| Compound | Space group | Method | Result |
|---|---|---|---|
| monoclinic TiSnSe₄ | P2/m | r2SCAN+rVV10 | elastic constant C11 98.9 GPa; elastic constant C12 30.3 GPa; elastic constant C13 18.9 GPa; elastic constant C22 95.0 GPa; elastic constant C23 20.2 GPa; elastic constant C33 29.5 GPa |
| monoclinic ZrTaTiSi₆ | P2 | PET-OMAD-S (machine-learned potential) | atomic volume 15 A^3/atom |